Simulation summary

We ran r2SCAN meta-GGA on tetragonal SrPt₂ZnGa in I-4m2 and found that its Fermi-level DOS projected onto Sr 4d orbitals (per eV per Sr atom) is 0.34, its Fermi-level DOS projected onto Pt 5d orbitals (per eV per Pt atom) is 0.27, its Fermi-level DOS projected onto Zn 3d orbitals (per eV per Zn atom) is 0.009, its Fermi-level DOS projected onto Ga 4s orbitals (per eV per Ga atom) is 0.080 and its Fermi-level DOS projected onto Ga 4p orbitals (per eV per Ga atom) is 0.54.
When triclinic KAg₂SbBr₈ in P-1 is calculated with r2SCAN+rVV10, the Fermi-level DOS projected onto Ag 4d orbitals (per eV per Ag atom) is 0.27, the Fermi-level DOS projected onto Sb 5s orbitals (per eV per Sb atom) is 0.40, the Fermi-level DOS projected onto Sb 5p orbitals (per eV per Sb atom) is 0.035 and the Fermi-level DOS projected onto Br 4p orbitals (per eV per Br atom) is 0.35.
We ran r2SCAN+U on monoclinic K₅U₂Cl₁₂ in C2/m and found that its Fermi-level DOS projected onto U 6d orbitals (per eV per U atom) is 0.029, its Fermi-level DOS projected onto U 5f orbitals (per eV per U atom) is 4.97 and its Fermi-level DOS projected onto Cl 3p orbitals (per eV per Cl atom) is 0.079.
When tetragonal Ca₂CrPt₄Ge₃ in P-4m2 is calculated with r2SCAN meta-GGA, the Fermi-level DOS projected onto Ca 3d orbitals (per eV per Ca atom) is 0.26, the Fermi-level DOS projected onto Cr 3d orbitals (per eV per Cr atom) is 0.37, the Fermi-level DOS projected onto Pt 5d orbitals (per eV per Pt atom) is 0.46, the Fermi-level DOS projected onto Ge 4s orbitals (per eV per Ge atom) is 0.034 and the Fermi-level DOS projected onto Ge 4p orbitals (per eV per Ge atom) is 0.50.
When monoclinic AgIn₆Bi₂ in P2₁/c is calculated with r2SCAN+rVV10, the Fermi-level DOS projected onto Ag 4d orbitals (per eV per Ag atom) is 0.063, the Fermi-level DOS projected onto In 5s orbitals (per eV per In atom) is 0.14, the Fermi-level DOS projected onto In 5p orbitals (per eV per In atom) is 0.31, the Fermi-level DOS projected onto Bi 6s orbitals (per eV per Bi atom) is 0.049 and the Fermi-level DOS projected onto Bi 6p orbitals (per eV per Bi atom) is 0.51.
When Cu7Se2S2 in Cmmm is calculated with r2SCAN meta-GGA, the Fermi-level DOS projected onto Cu 3d orbitals (per eV per Cu atom) is 0.39, the Fermi-level DOS projected onto Se 4p orbitals (per eV per Se atom) is 0.92 and the Fermi-level DOS projected onto S 3p orbitals (per eV per S atom) is 0.47.
We ran r2SCAN meta-GGA on tetragonal Mg₂Pd₂AgZn₅ in P4/mbm and found that its Fermi-level DOS projected onto Pd 4d orbitals (per eV per Pd atom) is 0.13, its Fermi-level DOS projected onto Ag 4d orbitals (per eV per Ag atom) is 0.050 and its Fermi-level DOS projected onto Zn 3d orbitals (per eV per Zn atom) is 0.006.
We ran r2SCAN meta-GGA on orthorhombic CrRhAs₂ in Pmn2₁ and found that its Fermi-level DOS projected onto Cr 3d orbitals (per eV per Cr atom) is 0.52, its Fermi-level DOS projected onto Rh 4d orbitals (per eV per Rh atom) is 0.48, its Fermi-level DOS projected onto As 4s orbitals (per eV per As atom) is 0.045 and its Fermi-level DOS projected onto As 4p orbitals (per eV per As atom) is 0.18.